DFT results

HISS gives the (100) surface of Fr₂WOCl₅ in I4mm, #107 (slab thickness = 10.7 Å) a theoretical band gap of 0.00 eV.
r²SCAN predicts that Pb₃O₂(CO₃) in Pnma, #62 has a r2SCAN gap without the coupling of 2.91 eV.
r2SCAN+rVV10 predicts that Cu₂Mg₃Cl₈ in C2/m, #12 has a hole density of states mass of 11 m_e, an effective density of valence states at 300 K of 8.7e+20 per cm³ and a distance to the next valence band of 0.01 eV.
r2SCAN+rVV10 gives TlNpBr₆ in R3̄, #148 an electron mass (in the ab plane) of 2.5 m_e and an electron mass (along c) of 2.7 m_e.
r²SCAN predicts that CuGeF6 in P-1 has a magnetic moment of 0.00 μB per atom.
r2SCAN+rVV10 gives Sr₂AlSbSe₅ in Cmc2₁, #36 a spontaneous polarisation of 24.1 μC/cm², a switching barrier upper bound of 169 meV/atom, a polar well depth upper bound of 146 meV/atom, an ideal switching field upper bound of 109 MV/cm and a non-polar reference's energy above the crystal of 146 meV/atom.
r2SCAN+rVV10 gives the (103) surface of BiOS in I4/mmm, #139 (O termination above S) a surface energy of 0.70 J/m².
r²SCAN predicts that ScHfPtZn in F-43m has an interband ε2 (3 eV) of 10 and an interband ε2 (5 eV) of 12.
r²SCAN predicts that SrCaTi₂Ge₂O₁₀ in P2₁, #4 has a shear modulus of 49 GPa and a Young's modulus of 130 GPa.
r2SCAN+rVV10 predicts that the (001) surface of HoSeBr in Pmmn (remark: 4f levels left out) has a surface ionization energy of 6.67 eV.
r²SCAN gives NdCrS3 in Pnma a field gradient Vzz (Cr) of -2.33 ×10²¹ V/m², a field gradient's asymmetry (Cr) of 0.62, a quadrupole coupling size (Cr) of 8.44 MHz and a highest NQR line (Cr) of 4.48 MHz.
G₀W₀@r2SCAN (with r2SCAN's spin-orbit coupling added) gives Ba₂LaTaO₆ in C2/m, #12 a theoretical least direct gap by G0W0 with spin-orbit coupling of 5.68 eV and a theoretical excess of the least direct gap over the band gap by G0W0 with spin-orbit coupling of 0.11 eV.
r2SCAN + SOC predicts that Rh2O3(II)-type Al₂O₃ has a valence spin splitting of 0.00 meV, a valence spin splitting coefficient α of 0.00 eV Å, a conduction spin splitting of 0.00 meV and a conduction spin splitting coefficient α of 0.00 eV Å.
r²SCAN predicts that Fe₂Ga₃ in P3̄m1, #164 has a mean interband ε2 from 800 to 2500 nm of 26.
r2SCAN+rVV10 gives P63/mmc Ti3SiC2(0001) on F-43m InP(110), fit 3 a shortest distance across of 2.40 Å and an interface dipole of 0.430 eV.
r²SCAN gives Ti₂FeGa in P4/mmm, #123 a states at the Fermi level per eV per atom of its element (Ti 3d) of 0.63, a states at the Fermi level per eV per atom of its element (Fe 3d) of 0.31, a states at the Fermi level per eV per atom of its element (Ga 4s) of 0.022 and a states at the Fermi level per eV per atom of its element (Ga 4p) of 0.12.
r²SCAN predicts that Ba₂Zn₄Al₂SiGe in Amm2, #38 (-2.25% [001] uniaxial strain, lateral dimensions fixed) has a lowest optical phonon at the zone centre (negative if imaginary) of 54.91 cm⁻¹.
HSE03 predicts that the (001) surface of Ag₃Te₂ in P4̄2₁m, #113 (slab thickness = 10.2 Å) has a work function of 5.31 eV.
r²SCAN gives Cu₄MnS₄ in I4̄2m, #121 a mean Bader charge (Cu) of 0.57 e, a mean Bader charge (Mn) of 1.10 e and a mean Bader charge (S) of -0.85 e.
r2SCAN+rVV10 predicts that LiAgBr₂ in P4̄m2, #115 has an electrons per atom (filled shells, Ag 4d) of 9.9, a band centre from the valence band top (filled shells, Ag 4d) of -2.00 eV, an electrons per atom (filled shells, Br 4p) of 5.6 and a band centre from the valence band top (filled shells, Br 4p) of -2.39 eV.
PBEsol+DMFT gives Fe₂RhPd in P4/mmm, #123 a largest lasting moment of a d shell in the paramagnet of 2.711 μB and a largest instantaneous moment of a d shell of 2.898 μB.
r²SCAN gives AgIn₈Ga₂ in Immm, #71 a states at the Fermi level of 0.42 per eV per atom.
r2SCAN+rVV10 gives ScPSe₃S in P1̄, #2 an electron mass (at 20° from b) of 0.66 m_e, an electron mass (at 22° from the normal to the bc plane) of 0.69 m_e and an electron mass (at 11° from the normal to the ab plane) of 4.4 m_e.
r²SCAN predicts that Nb₃Mn₂Al₃ in Immm, #71 has a states at the Fermi level per eV per atom of its element (Nb 4d) of 0.70, a states at the Fermi level per eV per atom of its element (Mn 3d) of 0.55 and a states at the Fermi level per eV per atom of its element (Al 3p) of 0.18.
r²SCAN gives VAu₄ in I4/m, #87 a plasma frequency of 3.09 eV, a rms Fermi velocity of 3.89 ×10⁵ m/s, a resistivity times mean free path of 21.8 ×10⁻¹⁶ Ω m², a lowest plasma frequency of 3.06 eV, a highest plasma frequency of 3.16 eV and a resistivity times mean free path along best axis of 20.8 ×10⁻¹⁶ Ω m².
PET-OMAD-S (machine-learned potential) gives Ga₄InAs₅ in I4̄m2, #119 a bulk modulus of 61 GPa.
G₀W₀@r2SCAN gives BaSr₂Sn₃O₉ in C2, #5 a theoretical least direct gap by G0W0, before the exciton of 3.86 eV.
SevenNet-0 (machine-learned potential) gives NbSbP2O10 in P4mm a shear modulus (Hill average) of 70.07 GPa, a Young's modulus (Hill average) of 177.5 GPa, a highest zone-centre vibration of the computed cell of 1111 cm⁻¹, a Poisson's ratio (Hill average) of 0.266, a longitudinal speed of sound in a polycrystal of 7.200 km/s and a transverse speed of sound in a polycrystal of 4.063 km/s.
r²SCAN predicts that MnNiZn₆ in P4/mmm, #123 has an elastic constant (C11) of 193 GPa, an elastic constant (C12) of 46.3 GPa, an elastic constant (C13) of 95.7 GPa, an elastic constant (C33) of 154 GPa, an elastic constant (C44) of 76.1 GPa and an elastic constant (C66) of 32.4 GPa.
r2SCAN + SOC gives LaAg₂BiO₂Se₂ in P4mm, #99 (remark: The undoped crystal's own electrons and holes change the coefficient by 10 μV/K or more up to 10¹⁸ per cm³ at 600 K and up to 10²⁰ at 900 K, and the second set's often at heavier doping and lower temperature too. Those values, of which some even have their sign reversed, hang on the gap, and on giving electrons and holes the same relaxation time. r2SCAN usually makes a gap too narrow. HSE06 gives these bands a gap of 0.92 eV) a undoped conductivity over relaxation time (a, 300 K) of 9.6e-05 ×10¹⁸ per Ω m s, a undoped conductivity over relaxation time (a, 600 K) of 0.062 ×10¹⁸ per Ω m s, a undoped conductivity over relaxation time (a, 900 K) of 0.64 ×10¹⁸ per Ω m s, a undoped conductivity over relaxation time (c, 300 K) of 2.3e-05 ×10¹⁸ per Ω m s, a undoped conductivity over relaxation time (c, 600 K) of 0.015 ×10¹⁸ per Ω m s and a undoped conductivity over relaxation time (c, 900 K) of 0.14 ×10¹⁸ per Ω m s.
r²SCAN predicts that Ta₂FeCoIr₂Zn₂ in P4̄m2, #115 has an elastic constant (C11) of 346 GPa, an elastic constant (C12) of 88.1 GPa, an elastic constant (C13) of 185 GPa, an elastic constant (C33) of 252 GPa, an elastic constant (C44) of 130 GPa and an elastic constant (C66) of 32.0 GPa.
r²SCAN predicts that Sc₈SbTe₃ in Pm, #6 has a mean Bader basin volume (Sc) of 16.5 Å³, a mean Bader basin volume (Sb) of 38.6 Å³ and a mean Bader basin volume (Te) of 37.3 Å³.